Calculated properties

1. Ca3Mn2Si4O14 in C2/c: r2SCAN+U unit cell volume (92 atoms) 1088 Å³, volume per atom 11.83 Å³
2. Zr12AgAl3 in P4/mmm: r2SCAN unit cell volume (16 atoms) 336.5 Å³, volume per atom 21.03 Å³
3. MoP2 in Cmc21: r2SCAN unit cell volume 177.1 Å³, number of formula units Z 4
4. Cu3Co in Cmmm: SevenNet-l3i5 (machine-learned potential) unit cell volume (Z = 2) 92.88 Å³
5. Ni2Si in P-3m1: r2SCAN unit cell volume 32.43 Å³, number of atoms in the cell 3, volume per atom 10.81 Å³
6. WMo2N in Cmcm: r2SCAN unit cell volume (Z = 4) 207.7 Å³
7. As4Te5 in P2_1/m: r2SCAN+D3(BJ) unit cell volume 592.2 Å³, number of formula units Z 2
8. Na2GeTeO6 in R-3: MACE-MPA-0 (machine-learned potential) unit cell volume (hexagonal axes) 330.9 Å³, number of atoms in the cell 30
9. Ca4Ag3AuAs4 in Imm2: HSE06 unit cell volume (Z = 2) 541.3 Å³, volume per atom 22.55 Å³
10. SrBrI in P4/nmm: r2SCAN unit cell volume (Z = 2) 210.9 Å³
11. Ta2N2PCl in Pc: PBE unit cell volume (12 atoms) 174.4 Å³
12. ZnAl2GeN4 in Pm: MACE-MPA-0+D3(BJ) (machine-learned potential) unit cell volume 89.37 Å³, number of formula units Z 1
13. Sr3ZrTi2O9 in Cmmm: RPBE unit cell volume 399.5 Å³, number of formula units Z 2
14. BaSr3S2H4 in Cm: PET-MAD-S 1.6 (machine-learned potential) unit cell volume 442.7 Å³, number of formula units Z 2, volume per atom 22.14 Å³
15. Ta7NbPt4 in I4mm: r2SCAN unit cell volume 411.6 Å³, number of formula units Z 2
16. Nb8Cd in I4/mmm: GFN1-xTB (tight binding) unit cell volume 339.5 Å³, number of formula units Z 2
17. Fe5Te2O12 in P-1: r2SCAN+U unit cell volume 210.0 Å³, number of atoms in the cell 19
18. ordered In0.8Ga0.2P0.6As0.4 in Imm2: PBEsol unit cell volume 505.7 Å³, number of atoms in the cell 20, volume per atom 25.29 Å³
19. Mn3Co20B6 in Fm-3m: PBE unit cell volume (Z = 4) 1137 Å³
20. GaP in Pa-3: PBEsol unit cell volume 293.7 Å³, number of atoms in the cell 16, volume per atom 18.36 Å³
21. C2H4N2S2 in P2_1/c: PET-OMat-S+D3(BJ) (machine-learned potential) unit cell volume (20 atoms) 236.1 Å³
22. iron tetraboride (FeB4) in Pnnm: SevenNet-0 (machine-learned potential) unit cell volume 71.73 Å³, number of formula units Z 2, volume per atom 7.173 Å³
23. RbCdInI4Br2 in C2: PBEsol unit cell volume 742.6 Å³, number of formula units Z 2
24. Cs2B3C13 in Pmm2: r2SCAN unit cell volume (18 atoms) 273.6 Å³
25. TaV2H2 in P-6m2: r2SCAN unit cell volume 200.2 Å³, number of formula units Z 4
26. HgSn3S4 in R-3m: PBE unit cell volume (hexagonal axes) 577.6 Å³, number of formula units Z 3, volume per atom 24.07 Å³
27. 1T-niobium diselenide in P-3m1: LDA unit cell volume (Z = 1) 61.48 Å³
28. Ni2CuSn in P4/mmm: PET-OMat-S (machine-learned potential) unit cell volume (4 atoms) 53.33 Å³
29. KGaGeO4 in C2: MACE-MPA-0 (machine-learned potential) unit cell volume 718.1 Å³, number of atoms in the cell 42
30. MnTcI2Cl4 in C2: r2SCAN+U unit cell volume 482.2 Å³, number of atoms in the cell 16
31. VRuCoIn in P4mm: mBEEF unit cell volume (4 atoms) 57.16 Å³
32. ScAgSSe in R3m: r2SCAN unit cell volume (hexagonal axes, 12 atoms) 268.7 Å³